{"compound": "melt-quenched amorphous InGeTe (atomic ratio In:Ge:Te = 15:23:62)", "method": "r²SCAN+rVV10", "remark": "a learned potential made the glass", "mean Born effective charge of germanium [e]": 2.16, "mean Born effective charge of indium [e]": 2.96, "mean Born effective charge of tellurium [e]": -1.51}